DFT results

Ni8Sb (nickel antimonide) [I4/mmm], V_Ni^0 defect (next to 11 Ni and 1 Sb), supercell size: 27 atoms / HSE06 hybrid DFT / density of states N(E) averaged over approximately EF ± 0.4 eV: 0.256 states/eV per atom / spin polarisation near the Fermi level: -2.95 % / M_tot per cell: 17.97 Bohr magnetons / largest atomic spin magnetic moment: 1.081 Bohr magnetons
Ge5C [P21], uniaxial [010] strain of +1.5% / r2SCAN meta-GGA / density of states N(E) averaged over approximately EF ± 0.4 eV: 0.234 states/eV per atom / applied uniaxial stress (σ > 0 for tension): 0.207 GPa
Ir-Rh-Al compound IrRh5Al8 [P2/m], under biaxial strain of -0.75% in the (001) plane / r2SCAN meta-GGA / density of states N(E) averaged over approximately EF ± 0.4 eV: 0.399 states/eV per atom / strain energy Es: 1.672 meV/atom / mean in-plane normal stress in the tension-positive convention: -2.379 GPa
Zr-Ta-Rh compound Zr2TaRh [P4/mmm] / rev-vdW-DF2 / density of states N(E) averaged over approximately EF ± 0.4 eV: 0.907 states/eV per atom
GeSn2 [P3m1], uniaxial [0001] strain of +3% / MS-PBEl / density of states N(E) averaged over approximately EF ± 0.4 eV: 0.151 states/eV per atom
Mo5Sb4 (molybdenum antimonide) [I4/m], Sn_Sb defect, 1 out of 12 / HSE06 hybrid DFT / density of states N(E) averaged over approximately EF ± 0.4 eV: 0.418 states/eV per atom
Hf4TaSSe9 [P1], neutral Ta-on-Hf antisite (site 3 of 4), 30-atom cell / r2SCAN+D3(BJ) / density of states N(E) averaged over approximately EF ± 0.4 eV: 0.220 states/eV per atom
Mn-Cu-Al compound MnCu3Al4 [P4/mmm], V_Cu^0 defect (8-fold site), supercell size: 32 atoms / DFT (PBEsol) / density of states N(E) averaged over approximately EF ± 0.4 eV: 0.441 states/eV per atom / spin polarisation near the Fermi level: -36.75 % / M_tot per cell: 5.106 Bohr magnetons / largest atomic spin magnetic moment: 1.452 Bohr magnetons